First-principles data

Task: estimate the r²SCAN result for MgHf2Ti3N6 (space group No. 12).
Answer: Hf-5d N(EF) per eV per Hf atom 0.22, Ti-3d N(EF) per eV per Ti atom 0.76 and N-2p N(EF) per eV per N atom 0.071

Task: estimate the r²SCAN result for CaTi2Ir2 (space group No. 139).
Answer: Ca-3d N(EF) per eV per Ca atom 0.37, Ti-3d N(EF) per eV per Ti atom 1.23 and Ir-5d N(EF) per eV per Ir atom 0.19

Task: estimate the r²SCAN result for Sr2Zn4GaSi3 (space group P-4m2).
Answer: Sr-4d N(EF) per eV per Sr atom 0.24, Zn-3d N(EF) per eV per Zn atom 0.014, Ga-4s N(EF) per eV per Ga atom 0.089, Ga-4p N(EF) per eV per Ga atom 0.34 and Si-3p N(EF) per eV per Si atom 0.32

Q: What does r²SCAN give for VMoIrSi (space group F-43m)?
A: The V-3d N(EF) per eV per V atom is 0.35, the Mo-4d N(EF) per eV per Mo atom is 0.30, the Ir-5d N(EF) per eV per Ir atom is 0.23 and the Si-3p N(EF) per eV per Si atom is 0.022.

Q: What does r²SCAN give for Pt3In2Si (space group No. 63)?
A: The Pt-5d N(EF) per eV per Pt atom is 0.18, the In-5s N(EF) per eV per In atom is 0.062, the In-5p N(EF) per eV per In atom is 0.29 and the Si-3p N(EF) per eV per Si atom is 0.27.

Q: What does r²SCAN give for CaGa2Ge2 (space group No. 164)?
A: The Ca-3d N(EF) per eV per Ca atom is 0.093, the Ga-4s N(EF) per eV per Ga atom is 0.068, the Ga-4p N(EF) per eV per Ga atom is 0.062, the Ge-4s N(EF) per eV per Ge atom is 0.019 and the Ge-4p N(EF) per eV per Ge atom is 0.15.

Q: What does r²SCAN give for La3Ag2Au4 (space group No. 12)?
A: The La-5d N(EF) per eV per La atom is 1.30, the La-4f N(EF) per eV per La atom is 0.16, the Ag-4d N(EF) per eV per Ag atom is 0.038 and the Au-5d N(EF) per eV per Au atom is 0.061.

Task: estimate the r²SCAN result for LaYRhCu (space group Amm2).
Answer: La-5d N(EF) per eV per La atom 0.95, La-4f N(EF) per eV per La atom 0.098, Y-4d N(EF) per eV per Y atom 1.02, Rh-4d N(EF) per eV per Rh atom 0.25 and Cu-3d N(EF) per eV per Cu atom 0.085

Task: estimate the r²SCAN result for La2Pd5Si (space group No. 107).
Answer: La-5d N(EF) per eV per La atom 0.075, La-4f N(EF) per eV per La atom 0.015, Pd-4d N(EF) per eV per Pd atom 0.062 and Si-3p N(EF) per eV per Si atom 0.23

Task: estimate the r²SCAN result for Ti2MoGa3 (space group Cmmm).
Answer: Ti-3d N(EF) per eV per Ti atom 0.57, Mo-4d N(EF) per eV per Mo atom 0.43, Ga-4s N(EF) per eV per Ga atom 0.007 and Ga-4p N(EF) per eV per Ga atom 0.077

Q: What does r²SCAN give for Ca2TiIr4Ge3 (space group No. 115)?
A: The Ca-3d N(EF) per eV per Ca atom is 0.30, the Ti-3d N(EF) per eV per Ti atom is 0.80, the Ir-5d N(EF) per eV per Ir atom is 0.32, the Ge-4s N(EF) per eV per Ge atom is 0.050 and the Ge-4p N(EF) per eV per Ge atom is 0.28.

Task: estimate the r²SCAN result for PrCo2Ga8 (space group Pbam).
Answer: Pr-5d N(EF) per eV per Pr atom 0.40, Co-3d N(EF) per eV per Co atom 0.67, Ga-4s N(EF) per eV per Ga atom 0.050 and Ga-4p N(EF) per eV per Ga atom 0.14

Task: estimate the r²SCAN result for ordered Ba1.5Sr0.5In (space group No. 26).
Answer: Ba-5d N(EF) per eV per Ba atom 0.72, Sr-4d N(EF) per eV per Sr atom 0.62, In-5s N(EF) per eV per In atom 0.018 and In-5p N(EF) per eV per In atom 1.49

Task: estimate the r²SCAN result for Ca2PtAu3Al4 (space group P-4m2).
Answer: Ca-3d N(EF) per eV per Ca atom 0.47, Pt-5d N(EF) per eV per Pt atom 0.29, Au-5d N(EF) per eV per Au atom 0.097 and Al-3p N(EF) per eV per Al atom 0.51

Task: estimate the r²SCAN result for Sc6CrBi2 (space group No. 189).
Answer: Sc-3d N(EF) per eV per Sc atom 0.27, Cr-3d N(EF) per eV per Cr atom 0.082, Bi-6s N(EF) per eV per Bi atom 0.002 and Bi-6p N(EF) per eV per Bi atom 0.026

Q: What does r²SCAN give for Sr2Mg6In3 (space group No. 189)?
A: The Sr-4d N(EF) per eV per Sr atom is 0.62, the In-5s N(EF) per eV per In atom is 0.032 and the In-5p N(EF) per eV per In atom is 0.97.

Q: What does r²SCAN give for MoAl2 (space group No. 63)?
A: The Mo-4d N(EF) per eV per Mo atom is 0.69 and the Al-3p N(EF) per eV per Al atom is 0.053.

Q: What does r²SCAN give for Ca3Ir2B (space group No. 15)?
A: The Ca-3d N(EF) per eV per Ca atom is 0.24, the Ir-5d N(EF) per eV per Ir atom is 0.27 and the B-2p N(EF) per eV per B atom is 0.39.